DFT results

| Crystal | Space group | Case | Method | Remark | Result |
|---|---|---|---|---|---|
| orthorhombic strontium cobalt boride Sr₂Co₅B₄ | Fmmm, No. 69 | - | r2SCAN | - | mean field temperature 11 K; Curie Weiss temperature -16 K; magnon bandwidth 71 meV |
| triclinic C₁₂H₈Ag₃N₃O₇ | P-1, No. 2 | - | HSE06 | - | computed band gap 3.17 eV |
| cubic intermetallic Li₁₅Au₄ | I-43d, No. 220 | - | r2SCAN | - | reflectance (450 nm) 87 %; reflectance (550 nm) 83 %; reflectance (633 nm) 80 %; reflectance (650 nm) 80 % |
| tetragonal intermetallic LaY₂Mg₃ | P4/mmm, No. 123 | - | r2SCAN | - | interband ε2 (3 eV) 9.7; interband ε2 (5 eV) 5.9 |
| amorphous Hf67Ga27Zr6 oxide | - | - | r2SCAN+rVV10 | a learned potential made the glass | electronic dielectric constant 4.18; static dielectric constant 18.0 |
| LaMg2ZnP3 | P63/mmc | at 300 K | r2SCAN | - | median speed (heat carriers along the worst direction) 2.5 km/s; median lifetime (heat carriers along the worst direction) 95 ps |
| rhombohedral ordered Cd₀.₅Zn₀.₅Se₀.₅S₀.₅ | R3m, No. 160 | 300 K | r2SCAN | - | frequency below which heat is carried in 100 nm grains (50%) 45 cm-1; frequency below which heat is carried in 100 nm grains (90%) 104 cm-1 |
| CoSnTa2O8 | P-421m | - | r2SCAN+U | - | lowest optical vibration at Γ 47 cm⁻¹ |
| triclinic strontium zirconium lead oxide SrZrPbO₅ | P-1, No. 2 | - | PBEsol | - | volume 15.2 Å³/atom |
| triclinic Ba₇Cr(BO₃)₆ | P-1, No. 2 | 600 K | r2SCAN+U | - | frequency below which heat is carried (50%) 43 cm-1; frequency below which heat is carried (90%) 142 cm-1 |
| orthorhombic GaB₃N₄ | Imm2, No. 44 | - | r2SCAN+D3(BJ) | - | lattice constant a 2.645 Å; lattice constant b 13.30 Å; lattice constant c 4.741 Å; density 3.149 g/cm³; mean distance to the nearest neighbour 1.501 Å; shortest distance from B to its first shell of neighbours 1.350 Å |
| tetragonal niobium chromium silicide Nb₄CrSi₃ | I4/mcm, No. 140 | - | r2SCAN | - | largest spin moment within a sphere 2.49 μB |
| trigonal tantalum niobium tungsten carbide Ta₂NbWC₂ | P3m1, No. 156 | - | MACE-MPA-0 (machine-learned potential) | - | elastic constant C44 65.68 GPa; Poisson's ratio (Hill average) 0.335; longitudinal speed of sound in a polycrystal 5.229 km/s; transverse speed of sound in a polycrystal 2.605 km/s; elastic Debye temperature 364.8 K |
| monoclinic GeSb₄S₇ | P2₁/m, No. 11 | Va(Sb), 2e site, x = 0.85, y = 0.25, z = 0.45, in the growth limit that most favours the defect | r2SCAN+rVV10 with HSE06 band edges | further charges may be stable | formation energy with Fermi level at valence band top (charge +1) 1.42 eV; formation energy with Fermi level at valence band top (charge -1) 2.46 eV; formation energy with Fermi level at valence band top (charge -3) 3.54 eV |
| tetragonal intermetallic MgZr₂Mo | P4/mmm, No. 123 | - | TM | - | density of states within about 0.2 eV of the Fermi level 0.949 states/eV per atom; mean Fermi velocity 3.285 10⁵ m/s |
| C3H8NaO6P | P21/c | - | r2SCAN+rVV10 | - | electron effective mass 5.90 m_e |
| Li₄Be₃(PO₄)₃Cl sodalite | - | 300 K | r2SCAN | - | lattice thermal conductivity 15 W/(m K); isotopically pure lattice thermal conductivity 15 W/(m K); lattice thermal conductivity in 100 nm grains 6.7 W/(m K); lattice thermal diffusivity 6.6 mm²/s; isochoric heat capacity 2.26 MJ/(m³ K); heat capacity weighted anharmonic linewidth percent of frequency 0.99 |
| trigonal HfPtSSe₃ | P3m1, No. 156 | (0001) biaxial strain, ε = +4.5% | HSE06+D3 | - | strain normal to the (0001) plane -4.200 % |
| cubic Cu₃AsS₄ | P-43m, No. 215 | Ga(Cu), 1 of 12 replaced | PBEsol | - | density of states within about 0.4 eV of the Fermi level 0.365 states/eV per atom |
| orthorhombic strontium manganese aluminum telluride Sr₂MnAlTe₅ | Cmc2₁, No. 36 | - | r2SCAN+rVV10 | metallic, and in good metals electrons carry most of the heat | bulk over shear modulus 1.91; longitudinal sound speed 2.90 km/s; transverse sound speed 1.61 km/s; mean sound speed 1.79 km/s; Debye temperature 168 K; minimum lattice thermal conductivity 0.34 W/(m K) |
| PtGeSe | Pca21 | - | r2SCAN + spin-orbit coupling | The undoped crystal's own electrons and holes change the coefficient by 10 μV/K or more up to 10¹⁸ per cm³ at 600 K and up to 10¹⁹ at 900 K, and the second set's often at heavier doping and lower temperature too. Those values, of which some even have their sign reversed, hang on the gap, and on giving electrons and holes the same relaxation time. r2SCAN usually makes a gap too narrow. HSE06 gives these bands a gap of 0.86 eV | undoped Seebeck coefficient (c, 300 K) -662 μV/K; undoped Seebeck coefficient (c, 600 K) -292 μV/K; undoped Seebeck coefficient (c, 900 K) -194 μV/K |
| cubic thallium tantalum telluride Tl₃TaTe₄ | I-43m, No. 217 | - | r2SCAN+rVV10 | - | formation energy -0.35 eV/atom |
| trigonal strontium magnesium zinc fluoride SrMgZnF₆ | P312, No. 149 | under biaxial strain of +1% in the (0001) plane, other dimensions fixed | DSH | - | computed smallest direct gap 11.88 eV |
| monoclinic C₂H₄Bi₄ | Cc, No. 9 | - | rVV10 | - | formation energy 0.27 eV/atom |